Calculated properties

intermetallic Ca2Cu2Zn15 in R-3m
functional: PBEsol
unit cell volume (hexagonal axes): 868.1 Å³
number of atoms in the cell: 57

Ge2BiSb3S8 in C222
functional: PET-MAD-S 1.6 (machine-learned potential)
cell volume: 663.0 Å³
number of atoms in the cell: 28

intermetallic Ac4Sn3 in I-43d
functional: r²SCAN+rVV10
unit-cell volume: 1053 Å³
number of formula units Z: 4

intermetallic TiTa4 in R-3m
functional: TM
unit-cell volume (hexagonal axes, 15 atoms): 265.2 Å³

LuMnBO5 in P2_1/c
functional: r²SCAN+U
conventional cell volume: 666.2 Å³
number of atoms in the cell: 64

rutile RuO2
functional: PBE0
volume of the conventional unit cell (6 atoms): 62.64 Å³
volume per atom: 10.44 Å³

intermetallic Y4AgIn in P4/mmm
functional: LDA
conventional cell volume (6 atoms): 154.8 Å³

GeS2 in P6_3/mmc
functional: r²SCAN+D3(BJ)
cell volume V: 111.6 Å³
number of atoms in the cell: 6
volume per atom: 18.60 Å³

MgCd3S2Se2 in R3m
functional: HSEsol
cell volume V (hexagonal axes): 487.7 Å³
number of formula units Z: 3

C22H24N4O4Zn in P-1
functional: r²SCAN+rVV10
unit cell volume: 532.9 Å³
number of atoms in the cell: 55

lithium vanadium molybdenum oxide LiVMoO6 in Immm
functional: PBE
unit cell volume: 1058 Å³
number of atoms in the cell: 36
volume per atom: 29.39 Å³

InBAsSb in R3m
functional: PBE
unit cell volume (hexagonal axes, 12 atoms): 285.7 Å³
volume per atom: 23.81 Å³

ordered HgSe0.8Te0.2 in I-4m2
functional: r2SCAN
unit-cell volume: 616.4 Å³
number of atoms in the cell: 20

intermetallic Li4Ag in I4/m
functional: SOGGA
unit-cell volume (10 atoms): 166.3 Å³
volume per atom: 16.63 Å³

intermetallic Zr2TaBi in P4/mmm
functional: PET-MAD-S 1.6 (machine-learned potential)
unit cell volume (Z = 1): 88.44 Å³
volume per atom: 22.11 Å³

LuTiSeO6 in P312
functional: PBE
unit cell volume: 105.8 Å³
number of formula units Z: 1

Mo4NH2 in Pbam
functional: r2SCAN
volume of the unit cell: 142.7 Å³
number of atoms in the cell: 14

Hf2ZrC3 in P2/m
functional: PBEsol
unit cell volume (12 atoms): 148.6 Å³

CaTi(PO4)2 in C2/m
functional: r2SCAN
conventional cell volume: 292.3 Å³
number of formula units Z: 2

Mg2ScTi3C2Sn2 in Fmmm
functional: PBEsol
unit-cell volume (40 atoms): 635.4 Å³

vanadium iron silicide VFe64Si63 in Pm-3m
functional: r2SCAN
unit cell volume (Z = 1): 1299 Å³

CuAu-type InGaP2
functional: PET-OMAD-S (machine-learned potential)
unit cell volume: 90.69 Å³
number of formula units Z: 1

magnesium zirconium titanium nitride Mg3Zr2TiN6 in C2/m
functional: MACE-MPA-0 (machine-learned potential)
volume of the unit cell: 266.8 Å³
number of atoms in the cell: 24
volume per atom: 11.12 Å³

Cs8AuI3Br4 in R-3m
functional: r²SCAN+rVV10
cell volume V (hexagonal axes, Z = 3): 2420 Å³

zinc sulfide ZnS in P3m1
functional: PET-OMat-S+D3(BJ) (machine-learned potential)
volume of the unit cell: 933.9 Å³
number of atoms in the cell: 48
volume per atom: 19.46 Å³

Ca2Mn2SbAs2 in C2/m
functional: PBE
volume of the unit cell (Z = 4): 654.1 Å³

CsGaPo2 in C2/c
functional: r2SCAN
unit cell volume (Z = 16): 2781 Å³
volume per atom: 43.45 Å³

zirconium titanium nitride ZrTiN in Pmn2_1
functional: PBE
unit cell volume (Z = 2): 85.94 Å³

rubidium iodide RbI in P6_3/mmc
functional: r²SCAN+rVV10
unit cell volume: 194.8 Å³
number of atoms in the cell: 4

ordered ZnSe0.5Te0.5 in R3m
functional: LDA
conventional cell volume (hexagonal axes, 12 atoms): 299.7 Å³

Sc3NiGa3Ge2 in P-62m
functional: r2SCAN
cell volume V: 150.8 Å³
number of atoms in the cell: 9

ZrSiC2 in P6_3mc
functional: PBEsol
unit cell volume: 211.1 Å³
number of formula units Z: 4